Si: silicon with 1 B and 1 Sn added, and 3 Si removed, in charge state −1, structure 1aaaba / PBEsol / energy from the start: -0.23 eV
SiO2: α-quartz with 1 N added and 2 O removed, in charge state +1, structure 42fda0 / r2SCAN meta-GGA / energy from the start: -0.30 eV
SiC: 4H-SiC with 3 H added and 1 Si removed, in charge state +1, structure a1087f / PBEsol / energy from the start: -2.41 eV
Ge: germanium with 2 O added and 1 Ge removed, in charge state −2, structure f4db82 / PBEsol / energy from the start: 0.12 eV
HfO2: polar orthorhombic HfO2 with 1 O, 1 Si, 1 Y and 1 H added, and 2 Hf removed, in charge state −2, structure 45840f / PBEsol / energy from the start: 0.36 eV
InP: InP with 1 P, 1 Si, 1 Zn and 1 H added, and 2 In removed, structure efe27c / PBEsol / energy from the start: -2.26 eV
WSe2: monolayer WSe2 with 2 O and 1 H added, and 1 Se removed, structure 0c6724 / PBEsol / energy from the start: -2.61 eV